First-principles data

Compound	Functional	Remark	Work of separation [J/m²]
Pm-3m BaNbO3(110) on I-42d CuInSe2(110)	r²SCAN+rVV10	this method failed a lab check: work of separation	1.14